Formula, Space group, System, Theory, Remark, Result
K2Mn3Fe2O10, C2/m, temperature: 300, Boltzmann equation in r2SCAN+U, without scattering by spins, mean lattice thermal conductivity at 300 K by the Boltzmann equation in r2SCAN+U 7.26 W/(m K); lattice thermal conductivity in r2SCAN+U at 300 K in the worst direction 2.17 W/(m K); ratio of the lattice thermal conductivity in r2SCAN+U at 300 K in the best direction to that in the worst 4.9
Ba2GdCl7, P21/c, -, r2SCAN+rVV10, -, "rms displacement at 298 K (Ba, a) 0.136 Å; rms displacement at 298 K (Ba, b) 0.114 Å; rms displacement at 298 K (Ba, c) 0.112 Å; rms displacement at 298 K (Gd, a) 0.110 Å; rms displacement at 298 K (Gd, b) 0.101 Å; rms displacement at 298 K (Gd, c) 0.103 Å"